Simulation summary

tetragonal HgCdTe2 (001) [zincblende (100)]/cubic CdTe (100); r2SCAN+rVV10; work of separation W_sep: 1.40 J/m^2; minimum film–substrate interatomic distance: 2.82 Å; interface dipole Δ: -0.07 eV
F-43m GaSb(110) on P4/nmm Ba2OTe(001); r2SCAN+rVV10; ideal work of separation: 0.289 J/m^2; shortest distance across the interface: 2.73 Å; interface dipole Δ: 1.04 eV
tetragonal CdSiAs2 (110)/tetragonal CdGeAs2 (110); r2SCAN+rVV10; work of separation W_sep: 1.48 J/m^2; minimum film–substrate interatomic distance: 2.37 Å; interface dipole Δ: 0.02 eV
cubic VRh3 (110)/orthorhombic Y3TaO7 (100), coincidence cell 2; r2SCAN+rVV10 (remark: this method failed a lab check: work of separation); ideal work of separation: 2.25 J/m^2
cubic RbMnF3 (111)/cubic Be2C (111); r2SCAN+rVV10; ideal work of separation: 0.915 J/m^2; shortest distance across the interface: 1.52 Å; interface dipole Δ: 0.909 eV
cubic Ge (110)/tetragonal CdSnP2 (110); r2SCAN+rVV10; ideal work of separation: 1.95 J/m^2; shortest distance across the interface: 2.34 Å; interface dipole Δ: 0.08 eV
tetragonal Sr2Nb5O9 (001)/tetragonal HfSiO4 (110); r2SCAN+rVV10 (remark: this method failed a lab check: work of separation); ideal work of separation: 0.782 J/m^2
cubic AgI (100)/tetragonal TeO2 (101); r2SCAN+rVV10; ideal work of separation: 0.346 J/m^2; shortest distance across the interface: 2.31 Å; interface dipole Δ: 0.780 eV
tetragonal ZnGa2S4 (100)/orthorhombic AlInN2 (010) [wurtzite (10-10)]; r2SCAN+rVV10; ideal work of separation: 0.91 J/m^2; shortest distance across the interface: 1.77 Å; interface dipole Δ: 1.58 eV
AgMg(110) on Pt2Si(112) (ThH2 structure); r2SCAN+rVV10 (remark: this method failed its lab check); ideal work of separation: 2.71 J/m^2; min(W_sep, 2γ_metal): 2.18 J/m^2; equilibrium wetting angle θ_eq: 0 °
cubic ScB12 (100)/tetragonal Ba4As2O (001); r2SCAN+rVV10 (remark: this method failed a lab check: work of separation); ideal work of separation: 1.65 J/m^2
trigonal CaI2 (0001)/orthorhombic ZrGeTe4 (010); r2SCAN+rVV10; ideal work of separation: 0.139 J/m^2; shortest distance across the interface: 3.83 Å; interface dipole Δ: -0.0888 eV
hexagonal NiAs (10-10)/cubic BaS (100); r2SCAN+rVV10 (remark: this method failed a lab check: work of separation); ideal work of separation: 0.50 J/m^2
R-3m GeSb2Te4(0001) on P-3m1 CaCd2P2(0001); r2SCAN+rVV10; ideal work of separation: 0.47 J/m^2; shortest distance across the interface: 3.02 Å; interface dipole Δ: 0.08 eV
Fm-3m Al(110) on R-3m KNdTe2(10-14); r2SCAN+rVV10 (remark: this method failed a lab check: work of separation); ideal work of separation: 0.543 J/m^2
R-3m CdCN2(11-20) on Fm-3m CaF2(110); r2SCAN+rVV10; ideal work of separation: 0.548 J/m^2; shortest distance across the interface: 2.24 Å; interface dipole Δ: 0.931 eV